Simulation summary

monoclinic zirconium oxide, Zr diffusion via vacancies, -4 charge state by HSE06 hybrid DFT (remark: not checked against measurements) → migration energy for a single jump over the shortest distance (3.35 Å) 2.12 eV
trigonal TaTi (P3̄m1), 2 + 2 superlattice by r2SCAN meta-GGA → volume 17.9 Å^3/atom